[r²SCAN shifted to the HSE06 gap] defect pyrochlore silver antimonate: α_direct at λ = 589 nm = 0.00 per μm, limiting efficiency of a 0.5-micrometre-thick solar cell based on the direct absorption spectrum = 6.6 %